{"formula": "TiTaC", "sg": "P3m1, trigonal", "xc": "DFT-r2SCAN", "cell volume [Å³]": 40.22, "number of atoms in the cell": 3}
{"formula": "Sr4Au7Sn9", "sg": "P-4m2, tetragonal", "xc": "DFT-r2SCAN", "cell volume [Å³]": 515.2, "number of formula units Z": 1}
{"formula": "Ru2BeO", "sg": "P3m1", "xc": "DFT-r2SCAN", "volume of the conventional unit cell [Å³]": 167.2, "number of atoms in the cell": 16}
{"formula": "In6AlGaSe8", "sg": "Amm2", "xc": "DFT-PBE", "unit cell volume [Å³]": 939.7, "number of formula units Z": 2}
{"formula": "Fr2CsRbPt2H4", "sg": "Amm2, orthorhombic", "xc": "DFT-r2SCAN", "cell volume [Å³]": 529.4, "number of formula units Z": 2, "volume per atom [Å³]": 26.47}
{"formula": "V5Si3", "sg": "C2/m, monoclinic", "xc": "DFT-r2SCAN", "unit-cell volume (Z = 4) [Å³]": 417.9, "volume per atom [Å³]": 13.06}
{"formula": "YZrGe", "sg": "P4/nmm, tetragonal", "xc": "DFT-r2SCAN", "conventional cell volume [Å³]": 139.3, "number of formula units Z": 2, "volume per atom [Å³]": 23.22}
{"formula": "Ni3S2", "sg": "R32", "xc": "r2SCAN-L", "cell volume V (hexagonal axes, Z = 3) [Å³]": 201.2, "volume per atom [Å³]": 13.41}
{"formula": "InGe2", "sg": "C2/m", "xc": "DFT (LDA)", "cell volume [Å³]": 122.5, "number of atoms in the cell": 6}
{"formula": "Mg2GaSi", "sg": "Amm2, orthorhombic", "xc": "DFT-PBEsol", "cell volume (Z = 2) [Å³]": 152.4, "volume per atom [Å³]": 19.06}
{"formula": "Ba2ThS4", "sg": "I-42d", "xc": "DFT-r2SCAN", "unit cell volume (Z = 4) [Å³]": 749.0}
{"formula": "Ba2Cd2Cu4ZnHg", "sg": "C222", "xc": "BEEF-vdW", "unit cell volume [Å³]": 484.0, "number of formula units Z": 2, "volume per atom [Å³]": 24.20}
{"formula": "CuBr2", "sg": "P4/mmm", "xc": "PBE+D3(BJ)", "conventional cell volume [Å³]": 88.91, "number of formula units Z": 1}
{"formula": "PbGe4S2Se3", "sg": "R3m, rhombohedral", "xc": "DFT-r2SCAN", "unit cell volume (hexagonal axes, 30 atoms) [Å³]": 711.6}
{"formula": "SiC", "sg": "Pm, monoclinic", "xc": "WC", "unit cell volume (8 atoms) [Å³]": 83.80}
{"formula": "LiAg2PS4", "sg": "I-42m", "xc": "PET-OMat-S (machine-learned potential)", "unit cell volume (16 atoms) [Å³]": 346.3}
{"formula": "TaSi2", "sg": "Fddd, orthorhombic", "xc": "DFT-PBEsol", "cell volume V [Å³]": 344.8, "number of formula units Z": 8}
{"formula": "OsGe2", "sg": "P4/mmm, tetragonal", "xc": "DFT-PBEsol", "cell volume [Å³]": 48.72, "number of atoms in the cell": 3}
{"formula": "SrTiO3", "sg": "Amm2, orthorhombic", "xc": "DFT-PBE", "volume of the conventional unit cell [Å³]": 123.3, "number of atoms in the cell": 10, "volume per atom [Å³]": 12.33}
{"formula": "CaNiIn2", "sg": "Cmcm, orthorhombic", "xc": "DFT-r2SCAN", "unit cell volume (Z = 4) [Å³]": 341.0, "volume per atom [Å³]": 21.32}
{"formula": "ZnMn2F6", "sg": "Pnnm, orthorhombic", "xc": "r2SCAN+U", "cell volume V (18 atoms) [Å³]": 240.1}
{"formula": "PbGe", "sg": "F-43m, cubic", "xc": "DFT-PBE", "unit cell volume [Å³]": 272.8, "number of formula units Z": 4}
{"formula": "Co3NiSi8", "sg": "Cmmm, orthorhombic", "xc": "PET-MAD-S 1.6 (machine-learned potential)", "unit cell volume [Å³]": 301.1, "number of formula units Z": 2}
{"formula": "ordered HgS0.25Te0.75", "sg": "Fmm2, orthorhombic", "xc": "PET-OMat-S (machine-learned potential)", "unit cell volume (32 atoms) [Å³]": 1095}